DFT results

Formula	Space group	Theory	Result
pyrochlore lutetium stannate	-	r2SCAN+rVV10	G-modulus 106 GPa; elastic modulus 271 GPa
monoclinic Sc2Cr4Al3C3	C2/c	r²SCAN	G-modulus 113 GPa; elastic modulus 267 GPa; Poisson's ratio 0.18; ρ 4.51 g/cm3; hydrostatic bulk modulus 139 GPa; universal elastic anisotropy index 0.05
tetragonal MgHfCu2	P4/mmm	r²SCAN	G-modulus 44.2 GPa; elastic modulus 114 GPa; Poisson's ratio 0.29; ρ 8.44 g/cm3; hydrostatic bulk modulus 90.2 GPa; universal elastic anisotropy index 1.0
monoclinic NaMgPSO3·9H2O	P2_1	r2SCAN+rVV10	G-modulus 11.6 GPa; elastic modulus 31.3 GPa; Poisson's ratio 0.35; ρ 1.74 g/cm3; hydrostatic bulk modulus 34.6 GPa; universal elastic anisotropy index 0.33